Calculated properties

When TaOsRh2 (C2/m) is calculated with r²SCAN, the volume of the unit cell is 116.6 Å³ and the number of atoms in the cell is 8. We ran rVV10 on SnBeSe2 (P63mc) and found that its volume of the unit cell is 194.6 Å³ and its number of atoms in the cell is 8. When Mn2SSe (I41/amd) is calculated with r²SCAN (remark: not the ground state), the cell volume is 306.4 Å³ and the number of atoms in the cell is 16. We ran r²SCAN on Li7Zr2Tl3 (I4/mmm) and found that its unit cell volume (Z = 2) is 420.5 Å³. When Nb5Cu (P4/mmm) is calculated with BEEF-vdW, the volume of the conventional unit cell (Z = 1) is 103.5 Å³. We ran rigid-ion Morse (force field) on GeSiO4 (P321) and found that its cell volume V is 218.1 Å³ and its number of formula units Z is 2. We ran LDA on CaB2C6 (Fmm2) and found that its cell volume V is 396.7 Å³ and its number of formula units Z is 4. When Sr2BiTaO6 (Fm-3m) is calculated with HSE, the volume of the unit cell is 614.2 Å³ and the number of atoms in the cell is 40. We ran optB86b-vdW on RuCo2Ag (P3m1) and found that its unit-cell volume is 52.28 Å³ and its number of formula units Z is 1. We ran GGA-PBEsol on Ti2Nb (Cmcm) and found that its cell volume V is 203.8 Å³, its number of formula units Z is 4 and its volume per atom is 16.98 Å³. When PbPaCl6 (P-31c) is calculated with r²SCAN+rVV10, the unit cell volume (16 atoms) is 483.2 Å³ and the volume per atom is 30.20 Å³. When Ba8Sr7Bi8ZnIn8O48 (P1) is calculated with B3LYP, the volume of the unit cell (Z = 1) is 1207 Å³ and the volume per atom is 15.09 Å³. We ran mBEEF on YLuSi2O7 (C2) and found that its cell volume V (Z = 2) is 283.1 Å³. When TiMo2Si6 (C222) is calculated with GGA-PBEsol, the cell volume is 241.1 Å³ and the number of atoms in the cell is 18. When SrBi4O6Br2 (I4/mmm) is calculated with rVV10, the unit cell volume is 515.2 Å³ and the number of atoms in the cell is 26. When Li2Al (Immm) is calculated with SevenNet-l3i5 (machine-learned potential) (remark: doubtful: it relaxed to a cell whose proportions differ from the given one's by over 8%), the cell volume V (6 atoms) is 93.82 Å³ and the volume per atom is 15.64 Å³.